monoclinic KBr2Cl in No. 8; HSE06; calculated band gap Eg 3.1 eV
triclinic GeV2O6 in No. 2; r²SCAN+U; volume magnetization μ0M 0.25 T
tetragonal AgPt2Sc3 in No. 123; MACE-MPA-0 (machine-learned potential); atomic volume 19 Å³/atom
orthorhombic AmCePo6 in No. 38; r²SCAN+rVV10; magnetic moment 0.9 μB per atom